DFT results

crystal & method & remark & conduction band offset of the film with respect to the substrate [eV] \\
\hline
CuGaS₂(110)/BeSe(110) heterostructure & hybrid DFT (HSE06) & this method missed its lab check & -0.78 \\
CuAlTe₂(110)/GaSb(110) heterostructure & r2SCAN+rVV10 with HSE06 band edges & this method missed its lab check & 0.80 \\